Calculations on CH3O2N3S [P-1] with r2SCAN+D4 yield a unit-cell volume (Z = 2) of 224.0 Å³.
With DFT (r2SCAN), we obtain for Th4Si3GeSe4 [C2/m] a cell volume V of 571.7 Å³ and a number of formula units Z of 2.
With M06-SX, we obtain for Be3Hg5S6Se2 [P3m1] a unit cell volume of 351.9 Å³ and a number of atoms in the cell of 16.
Calculations on CuAlSi [F-43m] with DFT (r2SCAN) yield a conventional cell volume (12 atoms) of 177.5 Å³ and a volume per atom of 14.79 Å³.